tetragonal HfTiTaPd (P4mm)
functional: GGA-PBEsol
remark: doubtful
ωp ∥ c: 3.879 eV
ρ0 × λ (∥ c): 14.35 10⁻¹⁶ Ω m²